DFT results

Ni5PdS8 (F-43m)
functional: r2SCAN
NN Ni–S separation: 2.21 angstrom
NN Pd–S separation: 2.29 angstrom

Pb3CdS4 (Imm2), (100) surface, 10.1 Å film
functional: HSE06
specific surface energy: 0.43 J/m^2

Mg4RuIrGe2 (P-6m2)
functional: PBEsol+SOC
energy of the highest-frequency phonon mode: 41 meV

Co2CdGe2 (P-3m1)
functional: HSE06
frequency of the lowest Γ-point optical mode (negative values denote imaginary frequencies): 107.1 1/cm

Cs2Li2MgZnS4 (C222)
functional: PBEsol
volume: 23.1 Å3/atom

ordered CdTe0.75S0.25 (Pmm2), self-trapped hole (STH)
functional: r²SCAN+rVV10
remark: no self-trapped carrier was found
trapping energy E_trap: 0.00 eV

Ir2ZnGa (P4/mmm)
functional: r2SCAN
NN Ir–Ga separation: 2.59 angstrom
NN Ir–Zn separation: 2.62 angstrom

SrSO3 (strontium sulfite) (P21/m), 600 K
functional: r2SCAN
κ_L along a: 1.6 W m-1 K-1
lattice contribution to the b-axis thermal conductivity: 1.3 W m-1 K-1
c-axis lattice thermal conductivity: 1.1 W m-1 K-1